First-principles data

| compound | space group | method | result |
|---|---|---|---|
| YPd | Cmcm, orthorhombic | SevenNet-l3i5 (machine-learned potential) | wavenumber of the lowest-lying optical phonon at the Brillouin zone centre (negative if imaginary) 76.70 cm-1 |
| Sc<sub>2</sub>TaN<sub>2</sub> | P4/nmm, tetragonal | r²SCAN | shear modulus 119 GPa; Young's modulus 297 GPa |